DFT results

revTPSS predicts that Ag3Pt (Pm-3m) (remark: doubtful: it includes the strain energy of another functional's geometry) has a ΔH_mix from the Fm-3m end members Pt and Ag of 13.48 meV/atom.